* Mg5 Si1 (P-62m): PET-MAD-S 1.6 (machine-learned potential) unit cell volume (6 atoms) 123.3 Å³
* Lu1 O4 Ta1 (P-4m2): PBE unit cell volume (6 atoms) 68.14 Å³, volume per atom 11.36 Å³
* Cu1 Rh3 Zn4 (I4/mmm): r²SCAN unit cell volume (16 atoms) 209.4 Å³
* C3 La2 Mo2 (C2/m): r²SCAN unit cell volume (14 atoms) 231.6 Å³
* C1 Ge1 Si1 (P3m1): LDA unit cell volume 91.60 Å³, number of formula units Z 2
* Ga5 P1 Sb4 (R3m): r2SCAN+SOC unit cell volume (hexagonal axes) 812.4 Å³, number of atoms in the cell 30, volume per atom 27.08 Å³
* pyrite-type CdS2: PET-MAD-S 1.6 (machine-learned potential) unit cell volume 255.3 Å³, number of atoms in the cell 12
* Mg1 Rh2 V1 (Fm-3m): PET-OMat-S (machine-learned potential) unit cell volume 228.6 Å³, number of formula units Z 4, volume per atom 14.29 Å³
* O8 Si3 Zr1 (C2/m): r²SCAN unit cell volume 214.5 Å³, number of atoms in the cell 24
* Bi3 In4 Na1 (P-3m1): r2SCAN+rVV10 unit cell volume (Z = 1) 278.6 Å³
* Br2 Cs1 (C2/m): HSE06 unit cell volume 579.4 Å³, number of formula units Z 4
* C3 Pt1 Si3 Sn1 (Pm): HSE06 unit cell volume (Z = 1) 108.2 Å³